First-principles data

* lead cadmium tin selenide Pb2CdSnSe4 (#10): r2SCAN+rVV10 unit-cell volume (Z = 1) 213.9 Å³, volume per atom 26.74 Å³
* ordered In0.5Al0.5Sb (#156): PET-OMAD-S (machine-learned potential) unit-cell volume (4 atoms) 126.8 Å³